| Crystal | Case | Functional | Remark | Result |
|---|---|---|---|---|
| Ge in place of Al, Ga or In at the interface of In0.5Al0.5As on In0.5Ga0.5As(001) | 0.72×10¹⁴ per cm² | r2SCAN meta-GGA | - | segregation energy (from the interior of In0.5Ga0.5As) 0.03 eV; segregation energy (from the interior of In0.5Al0.5As) -0.15 eV |
| Sn in place of Ge at the interface of NiGe(212) on Ge(001) | 1.55×10¹⁴ per cm² | r2SCAN meta-GGA | the contact is strongly strained; an idealized interface; this method failed its lab check | segregation energy (from the interior of Ge) -0.41 eV; segregation energy (from the interior of NiGe) -0.44 eV; partition energy (inside NiGe less inside Ge) 0.03 eV |
| Al_Si at the NiSi(100)/Si(111) interface | impurity sheet density 1.3×10¹⁴ cm⁻² | r2SCAN meta-GGA | the contact is strongly strained; the reference site may not be converged; an idealized interface; this method failed its lab check | segregation energy (from the interior of Si) -1.54 eV; segregation energy (from the interior of NiSi) -0.41 eV; partition energy (inside NiSi less inside Si) -1.13 eV |
| chlorine at an interfacial interstitial position in the NiGe(001)/Ge(001) contact | impurity sheet density 1.03×10¹⁴ cm⁻² | HSE06 hybrid DFT | another sort of site lies lower; the contact is strongly strained; an idealized interface; the same calculation in r2SCAN failed its lab check | segregation energy (from the interior of Ge) -2.49 eV; segregation energy (from the interior of NiGe) -3.65 eV; partition energy (inside NiGe less inside Ge) 1.16 eV |
| interfacial germanium impurity on silicon lattice sites, epitaxial CoSi2(111) on Si(111), type B | impurity sheet density 1.95×10¹⁴ cm⁻² | r2SCAN meta-GGA | the contact is strongly strained; an idealized interface; this method failed its lab check | segregation energy (from the interior of Si) -0.05 eV; segregation energy (from the interior of CoSi2) -0.69 eV; partition energy (inside CoSi2 less inside Si) 0.64 eV |
| substitutional Ga on the Ge site at the GeO2/Ge(001) interface | impurity sheet density 0.78×10¹⁴ cm⁻² | r2SCAN meta-GGA | an idealized interface; this method failed its lab check | segregation energy (from the interior of Ge) -0.16 eV |
| In0.5Ga0.5As/InP(001) heterojunction with an interfacial Cl interstitial | impurity sheet density 1.43×10¹⁴ cm⁻² | HSE06 hybrid DFT | a nearly equal site gives another shift | segregation energy (from the interior of In0.5Ga0.5As) 0.16 eV; shift of the band offsets (In0.5Ga0.5As less InP) -0.10 eV |
| antimony impurity on the Si site at an abrupt Si(111)/SiO2 interface | impurity sheet density 1.95×10¹⁴ cm⁻² | r2SCAN meta-GGA | a nearly equal site gives another shift; an idealized interface; this method failed its lab check | segregation energy (from the interior of Si) -0.04 eV |
| S in place of Ge at the interface of GaAs on Ge(001) | 1.55×10¹⁴ per cm² | r2SCAN meta-GGA | - | segregation energy (from the interior of Ge) -0.61 eV; shift of the band offsets (GaAs less Ge) 0.43 eV |
| Se_Si at the WSi2(110)/Si(111) interface | impurity sheet density 1.95×10¹⁴ cm⁻² | r2SCAN meta-GGA | the contact is strongly strained; a lone dopant may differ; an idealized interface; this method failed its lab check | segregation energy (from the interior of Si) -1.85 eV; segregation energy (from the interior of WSi2) -3.25 eV; partition energy (inside WSi2 less inside Si) 1.41 eV |
| Al- or Ga-site B at the Al0.25Ga0.75As-on-GaAs(001) interface | impurity sheet density 1.56×10¹⁴ cm⁻² | r2SCAN meta-GGA | - | segregation energy (from the interior of GaAs) -0.01 eV; segregation energy (from the interior of Al0.25Ga0.75As) 0.00 eV; partition energy (inside Al0.25Ga0.75As less inside GaAs) -0.01 eV; shift of the band offsets (Al0.25Ga0.75As less GaAs) 0.00 eV |